Computed values

Within PET-MAD-S 1.6 (machine-learned potential), HgIn2 (I4/mmm) is found to have a volume of the unit cell (Z = 2) of 153.2 Å³ and a volume per atom of 25.53 Å³.